W3MoSe8 (space group P-6m2) by r²SCAN and r²SCAN+rVV10 (remark: signs depend on the cell's orientation) → bare electronic contribution to r22 -0.11 pm/V
beta-copper(I) tetraiodomercurate(II) by r²SCAN and r²SCAN+rVV10 (remark: signs depend on the cell's orientation) → bare electronic contribution to r41 7.49 pm/V, bare electronic contribution to r63 7.71 pm/V
ZnSiAsP (space group I2₁2₁2₁) by DFT-r2SCAN (remark: signs depend on the cell's orientation) → bare electronic contribution to r63 2.64 pm/V, bare electronic contribution to r41 2.59 pm/V, bare electronic contribution to r52 2.59 pm/V
InGa₂N₃ (space group Cmc2₁) by DFT-r2SCAN (remark: signs depend on the cell's orientation) → bare electronic contribution to r33 0.07 pm/V, bare electronic contribution to r13 0.05 pm/V, bare electronic contribution to r23 -0.28 pm/V, bare electronic contribution to r51 0.05 pm/V, bare electronic contribution to r42 -0.28 pm/V
AgMg₂AlSe₄ (space group I4̄2m) by r²SCAN and r²SCAN+rVV10 (remark: signs depend on the cell's orientation) → bare electronic contribution to r63 0.75 pm/V, bare electronic contribution to r41 0.79 pm/V
BaSr₃Bi₂O (space group I4mm) by r²SCAN and r²SCAN+rVV10 (remark: signs depend on the cell's orientation) → bare electronic contribution to r13 -0.93 pm/V, bare electronic contribution to r33 0.99 pm/V, bare electronic contribution to r51 -1.02 pm/V
TeS (space group P1) by r²SCAN and r²SCAN+rVV10 (remark: signs depend on the cell's orientation) → bare electronic contribution to r11 -8.99 pm/V, bare electronic contribution to r22 2.82 pm/V, bare electronic contribution to r21 6.07 pm/V, bare electronic contribution to r62 5.14 pm/V, bare electronic contribution to r53 -1.64 pm/V, bare electronic contribution to r61 0.80 pm/V
Mg₂VN₃ (space group Cmc2₁) by DFT-r2SCAN (remark: signs depend on the cell's orientation) → bare electronic contribution to r33 2.84 pm/V, bare electronic contribution to r23 -1.46 pm/V, bare electronic contribution to r42 -1.33 pm/V, bare electronic contribution to r13 -0.99 pm/V, bare electronic contribution to r51 -0.92 pm/V